DFT results

Formula	Symmetry	Method	Shear modulus G [GPa]	Young's modulus of elasticity [GPa]	Poisson's ratio ν	ρ_calc [g/cm³]	Inverse volume compressibility [GPa]	Universal anisotropy index (5G_V/GR + KV/KR − 6)
Y4ScAl5	P4/mmm, tetragonal	r2SCAN	37.8	95.8	0.27	3.95	68.4	4.6